Computed values

| Crystal | Symmetry | Functional | Result |
|---|---|---|---|
| ThMo6Se8 | R-3, rhombohedral | r²SCAN+rVV10 | volume of the unit cell (hexagonal axes) 922.0 Å³; number of atoms in the cell 45 |
| GeS | Cmcm, orthorhombic | r²SCAN+rVV10 | volume of the unit cell (8 atoms) 191.6 Å³; volume per atom 23.95 Å³ |
| Li4FeAs2 | Immm, orthorhombic | r2SCAN meta-GGA | volume of the unit cell (14 atoms) 344.5 Å³ |
| BeHg2Zn2Se5 | I-4m2 | MACE-MPA-0 (machine-learned potential) | volume of the unit cell (Z = 2) 497.4 Å³ |
| WSI | F-43m, cubic | r2SCAN meta-GGA | volume of the unit cell 1138 Å³; number of formula units Z 16; volume per atom 23.70 Å³ |
| SnS2 | I-42d, tetragonal | DFT (PBEsol) | volume of the unit cell 330.4 Å³; number of atoms in the cell 12 |
| CsScS2 | P63/mmc, hexagonal | DFT-LDA | volume of the unit cell 191.8 Å³; number of formula units Z 2 |
| YNbO4 | P2/c, monoclinic | DFT (PBEsol) | volume of the unit cell 144.3 Å³; number of formula units Z 2; volume per atom 12.02 Å³ |
| Na2SO3 | P-3 | LAK | volume of the unit cell 152.5 Å³; number of formula units Z 2 |
| WVP2Cl2 | P-6m2 | rev-vdW-DF2 | volume of the unit cell 100.0 Å³; number of atoms in the cell 6 |
| zinc-blende CdTe | F-43m | PET-OMat-S (machine-learned potential) | volume of the unit cell 291.1 Å³; number of formula units Z 4 |
| Cr3NiAl4 | P4/mmm | DFT (PBEsol) | volume of the unit cell 104.3 Å³; number of formula units Z 1; volume per atom 13.04 Å³ |